DFT results

Crystal, Symmetry, Method, Result
C6H16Cl2GeP2, C2/c, r2SCAN+rVV10, theoretical slope of the minimum direct gap vs. ln(V/V0) -0.66 eV; incompressibility K 13.1 GPa
Sr4V4O11, Pm, r2SCAN+U, "theoretical slope of the minimum direct gap vs. ln(V/V0) -0.82 eV; relative change in magnetic moment per unit volumetric strain, (dM/M)/(dV/V) 0.18; incompressibility K 141 GPa"
SnNb2O6, R3, r2SCAN, theoretical slope of the minimum direct gap vs. ln(V/V0) 3.22 eV; incompressibility K 62.3 GPa